Computed values

Calculations on the 119Sn Mössbauer spectrum of Ag₂HgSnI₆ (P1) with r2SCAN+rVV10 yield a Sn isomer shift relative to CaSnO₃ or SnO₂ of 3.98 mm/s, a QS(Sn) of -0.16 mm/s, a zz component of the Sn electric-field-gradient tensor in its principal axis system of 1.77 ×10²¹ V/m² and a quadrupole asymmetry parameter for tin of 0.70.

Calculations on the 119Sn Mössbauer spectrum of Li2Mn3SnO8 (Cmc21) with r²SCAN yield a Sn isomer shift relative to CaSnO₃ or SnO₂ of 0.22 mm/s, a QS(Sn) of -0.67 mm/s, a zz component of the Sn electric-field-gradient tensor in its principal axis system of 7.97 ×10²¹ V/m² and a quadrupole asymmetry parameter for tin of 0.31.

With r²SCAN, we obtain for the 119Sn Mössbauer spectrum of RaSrZrSnO₆ (F4̄3m) a Sn isomer shift relative to CaSnO₃ or SnO₂ of 0.05 mm/s and a QS(Sn) of 0.00 mm/s.

Calculations on the 119Sn Mössbauer spectrum of YbPtSn (P6̄2m) with r²SCAN yield a Sn isomer shift relative to CaSnO₃ or SnO₂ of 1.74 mm/s, a QS(Sn) of -0.52 mm/s, a zz component of the Sn electric-field-gradient tensor in its principal axis system of 5.76 ×10²¹ V/m² and a quadrupole asymmetry parameter for tin of 0.78.

Calculations on the 119Sn Mössbauer spectrum of Sr₂Pd₄InSn (P3̄m1) with r²SCAN yield a Sn isomer shift relative to CaSnO₃ or SnO₂ of 1.64 mm/s, a QS(Sn) of -1.50 mm/s, a zz component of the Sn electric-field-gradient tensor in its principal axis system of 18.1 ×10²¹ V/m² and a quadrupole asymmetry parameter for tin of 0.00.

With r²SCAN, we obtain for the 119Sn Mössbauer spectrum of Mg3Pd12Sn (P4/mmm) a Sn isomer shift relative to CaSnO₃ or SnO₂ of 1.68 mm/s, a QS(Sn) of 0.08 mm/s, a zz component of the Sn electric-field-gradient tensor in its principal axis system of -0.91 ×10²¹ V/m² and a quadrupole asymmetry parameter for tin of 0.00.

With r²SCAN, we obtain for the 119Sn Mössbauer spectrum of La₂MgSn (P4/mmm) a Sn isomer shift relative to CaSnO₃ or SnO₂ of 1.91 mm/s, a QS(Sn) of 0.83 mm/s, a zz component of the Sn electric-field-gradient tensor in its principal axis system of -9.99 ×10²¹ V/m² and a quadrupole asymmetry parameter for tin of 0.00.

Calculations on the 119Sn Mössbauer spectrum of Ca₄Ag₂Sn (R3̄m) with r²SCAN yield a Sn isomer shift relative to CaSnO₃ or SnO₂ of 1.98 mm/s, a QS(Sn) of 0.05 mm/s, a zz component of the Sn electric-field-gradient tensor in its principal axis system of -0.63 ×10²¹ V/m² and a quadrupole asymmetry parameter for tin of 0.00.

Calculations on the 119Sn Mössbauer spectrum of NbRuRhSn (I4̄m2) with r²SCAN yield a Sn isomer shift relative to CaSnO₃ or SnO₂ of 1.31 mm/s, a QS(Sn) of -0.42 mm/s, a zz component of the Sn electric-field-gradient tensor in its principal axis system of 5.06 ×10²¹ V/m² and a quadrupole asymmetry parameter for tin of 0.00.

With r²SCAN, we obtain for the 119Sn Mössbauer spectrum of Sr₂SnN₂ (Cmce) a Sn isomer shift relative to CaSnO₃ or SnO₂ of 1.76 mm/s, a QS(Sn) of -1.86 mm/s, a zz component of the Sn electric-field-gradient tensor in its principal axis system of 22.2 ×10²¹ V/m² and a quadrupole asymmetry parameter for tin of 0.27.

With r²SCAN, we obtain for the 119Sn Mössbauer spectrum of La₂In₅Sn (Pbam) a Sn isomer shift relative to CaSnO₃ or SnO₂ of 2.32 mm/s, a QS(Sn) of -1.81 mm/s, a zz component of the Sn electric-field-gradient tensor in its principal axis system of 21.8 ×10²¹ V/m² and a quadrupole asymmetry parameter for tin of 0.12.

Calculations on the 119Sn Mössbauer spectrum of Cs₃SnS₃ (C2/c) with r2SCAN+rVV10 yield a Sn isomer shift relative to CaSnO₃ or SnO₂ of 1.52 mm/s, a QS(Sn) of 0.37 mm/s, a zz component of the Sn electric-field-gradient tensor in its principal axis system of -4.26 ×10²¹ V/m² and a quadrupole asymmetry parameter for tin of 0.50.